Simulation summary

We ran r2SCAN meta-GGA on ordered Mg0.5Zn0.5TiO3 [R3, No. 146] and found that its unit cell volume (hexagonal axes, 30 atoms) is 308.1 Å³.
We ran DFT (PBE) on Nb2SiC [P4/mmm] and found that its unit cell volume is 56.68 Å³ and its number of atoms in the cell is 4.
When Na7TaO6 [R3] is calculated with r²SCAN+D3(BJ)-ATM, the unit cell volume (hexagonal axes) is 535.7 Å³, the number of atoms in the cell is 42 and the volume per atom is 12.76 Å³.
We ran DFT (PBEsol) on YAgOTe [R3m, No. 160] and found that its unit cell volume (hexagonal axes) is 241.2 Å³ and its number of formula units Z is 3.